Computed values

GdScO2 in R-3m was studied in r2SCAN shifted to the HSE06 gap, where its calculated onset above band gap equals 0.25 eV, its onset of direct absorption at 10 per μm equals 1.09 eV, its direct absorption at 589 nm equals 44 per μm and its efficiency of an ideal solar cell 0.5 μm thick by direct absorption equals 15.4 %.
Within r2SCAN+rVV10 shifted to the HSE06 gap, TiAg2Cs2Se4 in C222 is found to have a calculated onset above band gap of 0.59 eV, an onset of direct absorption at 10 per μm of 3.02 eV, a direct absorption at 589 nm of 0.00 per μm and an efficiency of an ideal solar cell 0.5 μm thick by direct absorption of 6.5 %.
AlKCs2As2 in Ibam was studied in r2SCAN+rVV10 shifted to the HSE06 gap, where its calculated onset above band gap equals 0.41 eV, its onset of direct absorption at 10 per μm equals 2.46 eV, its direct absorption at 589 nm equals 3.4 per μm and its efficiency of an ideal solar cell 0.5 μm thick by direct absorption equals 17.6 %.
Within r2SCAN shifted to the HSE06 gap, TiCu2S3 in Cc is found to have a calculated onset above band gap of 0.18 eV, an onset of direct absorption at 10 per μm of 1.67 eV, a direct absorption at 589 nm of 31 per μm and an efficiency of an ideal solar cell 0.5 μm thick by direct absorption of 26.6 %.
Within r2SCAN shifted to the HSE06 gap, ordered LiBa0.5Ca0.5P in P-3m1 is found to have a calculated onset above band gap of 0.39 eV, an onset of direct absorption at 10 per μm of 2.35 eV, a direct absorption at 589 nm of 3.3 per μm and an efficiency of an ideal solar cell 0.5 μm thick by direct absorption of 19.7 %.
Within r2SCAN+U+rVV10 shifted to the HSE06 gap, Rb2CrBr4Cl2 in Cmme is found to have a calculated onset above band gap of 0.03 eV, an onset of direct absorption at 10 per μm of 0.32 eV, a direct absorption at 589 nm of 2.9 per μm and an efficiency of an ideal solar cell 0.5 μm thick by direct absorption of 4.4 %.
Within r2SCAN+U shifted to the HSE06 gap, UCuK2Cl8 in P2/m is found to have a calculated onset above band gap of 0.01 eV and an onset of direct absorption at 10 per μm of 1.19 eV.
Within r2SCAN+rVV10 shifted to the HSE06 gap, AlMgYSe4 in Imma is found to have a calculated onset above band gap of 1.09 eV, an onset of direct absorption at 10 per μm of 3.37 eV, a direct absorption at 589 nm of 0.82 per μm and an efficiency of an ideal solar cell 0.5 μm thick by direct absorption of 18.6 %.
AgPdCl4 in P-1 was studied in r2SCAN+rVV10 shifted to the HSE06 gap, where its calculated onset above band gap equals 0.11 eV, its onset of direct absorption at 10 per μm equals 1.48 eV, its direct absorption at 589 nm equals 17 per μm and its efficiency of an ideal solar cell 0.5 μm thick by direct absorption equals 30.3 %.
HfCrAgS4 in Imma was studied in r2SCAN shifted to the HSE06 gap, where its calculated onset above band gap equals 0.12 eV, its onset of direct absorption at 10 per μm equals 2.38 eV, its direct absorption at 589 nm equals 4.9 per μm and its efficiency of an ideal solar cell 0.5 μm thick by direct absorption equals 26.0 %.
BiAgNa2 in Cmcm was studied in r2SCAN shifted to the HSE06 gap + SOC, where its calculated onset above band gap equals 0.17 eV, its onset of direct absorption at 10 per μm equals 1.27 eV, its direct absorption at 589 nm equals 47 per μm and its efficiency of an ideal solar cell 0.5 μm thick by direct absorption equals 18.8 %.
Within r2SCAN shifted to the HSE06 gap, HfCeCa2P4 in P2/m is found to have a calculated onset above band gap of 0.38 eV, an onset of direct absorption at 10 per μm of 1.18 eV, a direct absorption at 589 nm of 43 per μm and an efficiency of an ideal solar cell 0.5 μm thick by direct absorption of 10.0 %.
Er3DyNa4Se8 in R-3m was studied in r2SCAN+rVV10 shifted to the HSE06 gap (remark: 4f levels left out), where its calculated onset above band gap equals 0.98 eV, its onset of direct absorption at 10 per μm equals 3.70 eV, its direct absorption at 589 nm equals 0.00 per μm and its efficiency of an ideal solar cell 0.5 μm thick by direct absorption equals 0.7 %.
Within r2SCAN shifted to the HSE06 gap, Li3CrNp2Se6 in C2/m is found to have a calculated onset above band gap of 0.36 eV, an onset of direct absorption at 10 per μm of 1.34 eV, a direct absorption at 589 nm of 13 per μm and an efficiency of an ideal solar cell 0.5 μm thick by direct absorption of 20.3 %.
Fe2MnTlBr8 in Cm was studied in r2SCAN+U+rVV10 shifted to the HSE06 gap, where its calculated onset above band gap equals 0.25 eV, its onset of direct absorption at 10 per μm equals 2.56 eV, its direct absorption at 589 nm equals 1.3 per μm and its efficiency of an ideal solar cell 0.5 μm thick by direct absorption equals 20.8 %.
Ga2MgTeSe6 in C2/c was studied in r2SCAN+rVV10 shifted to the HSE06 gap, where its calculated onset above band gap equals 0.13 eV, its onset of direct absorption at 10 per μm equals 1.90 eV, its direct absorption at 589 nm equals 12 per μm and its efficiency of an ideal solar cell 0.5 μm thick by direct absorption equals 27.4 %.
Within r2SCAN+rVV10 shifted to the HSE06 gap, ordered Rb0.5Na0.5AuSe in Amm2 is found to have a calculated onset above band gap of 0.72 eV, an onset of direct absorption at 10 per μm of 3.25 eV, a direct absorption at 589 nm of 0.00 per μm and an efficiency of an ideal solar cell 0.5 μm thick by direct absorption of 3.7 %.
Cu4Li2S3 in C2/m was studied in r2SCAN shifted to the HSE06 gap, where its calculated onset above band gap equals 0.29 eV, its onset of direct absorption at 10 per μm equals 2.13 eV, its direct absorption at 589 nm equals 9.3 per μm and its efficiency of an ideal solar cell 0.5 μm thick by direct absorption equals 22.8 %.
Np2YLi3Se6 in C2/m was studied in r2SCAN shifted to the HSE06 gap, where its calculated onset above band gap equals 0.60 eV, its onset of direct absorption at 10 per μm equals 2.13 eV, its direct absorption at 589 nm equals 9.4 per μm and its efficiency of an ideal solar cell 0.5 μm thick by direct absorption equals 15.8 %.
Within r2SCAN+U shifted to the HSE06 gap, Rb2NaMoOF5 in Fmm2 is found to have a calculated onset above band gap of 2.04 eV, an onset of direct absorption at 10 per μm of 5.23 eV, a direct absorption at 589 nm of 0.00 per μm and an efficiency of an ideal solar cell 0.5 μm thick by direct absorption of 0.1 %.
Within r2SCAN+rVV10 shifted to the HSE06 gap, HfLiRbSe3 in P2_1/m is found to have a calculated onset above band gap of 0.33 eV, an onset of direct absorption at 10 per μm of 3.18 eV, a direct absorption at 589 nm of 0.42 per μm and an efficiency of an ideal solar cell 0.5 μm thick by direct absorption of 16.7 %.
Within r2SCAN+rVV10 shifted to the HSE06 gap, CdInPSe in R3m is found to have a calculated onset above band gap of 0.05 eV, an onset of direct absorption at 10 per μm of 2.60 eV, a direct absorption at 589 nm of 5.7 per μm and an efficiency of an ideal solar cell 0.5 μm thick by direct absorption of 31.2 %.
BiMg2CaAs in P3m1 was studied in r2SCAN shifted to the HSE06 gap + SOC, where its calculated onset above band gap equals 0.62 eV, its onset of direct absorption at 10 per μm equals 2.12 eV, its direct absorption at 589 nm equals 8.9 per μm and its efficiency of an ideal solar cell 0.5 μm thick by direct absorption equals 14.0 %.
Within r2SCAN shifted to the HSE06 gap, In2Ra3O5Br2 in I4/mmm is found to have a calculated onset above band gap of 0.65 eV, an onset of direct absorption at 10 per μm of 4.45 eV, a direct absorption at 589 nm of 0.00 per μm and an efficiency of an ideal solar cell 0.5 μm thick by direct absorption of 3.2 %.